Calculated properties

r²SCAN+U gives V6O7F5 in P1 a calculated electronic band gap of 0.29 eV.

HSE06 gives Nd2PtCu in Amm2 a calculated electronic band gap of 0.00 eV.

r²SCAN predicts that Ti5Sn2 in C2/m has a calculated electronic band gap of 0.00 eV.

HSE06 gives BaCa2Bi2 in P-3m1 a calculated electronic band gap of 1.65 eV.

HSE06 predicts that Ti4ZnC2S in P-6m2 (on the lattice of V4ZnC2S) has a calculated electronic band gap of 0.00 eV.

HSEsol predicts that AgBiCu15Ga8Al7Te32 in P1 has a calculated electronic band gap of 1.44 eV.

HSE06 predicts that RbTb(SeO4)2 in P-3 (remark: 4f levels left out) has a calculated electronic band gap of 6.15 eV.

HSE06 predicts that LiMgAl3H12 in P21/c has a calculated electronic band gap of 6.18 eV.

r²SCAN+rVV10 gives AuInTe2 in P-1 a calculated electronic band gap of 0.43 eV.

r²SCAN predicts that La2TaIr3Si4 in P-4m2 has a calculated electronic band gap of 0.00 eV.

r²SCAN predicts that NiPtZn6 in Fmmm has a calculated electronic band gap of 0.00 eV.

r²SCAN+rVV10 predicts that Tl3Bi2CrSe6 in C2/m has a calculated electronic band gap of 0.41 eV.

r²SCAN gives BaCu4P10 in R3m a calculated electronic band gap of 0.20 eV.

r²SCAN predicts that LaCu2Sn2 in P4/nmm has a calculated electronic band gap of 0.00 eV.

GW (G₀W₀@r²SCAN) predicts that Be2SnSiAs4 in I-4 (-1.6% (110) biaxial strain) has a calculated electronic band gap of 1.26 eV.

GW (G₀W₀@r²SCAN) predicts that TmBi2O4I in P4/mmm (remark: 4f levels left out) has a calculated electronic band gap of 2.77 eV.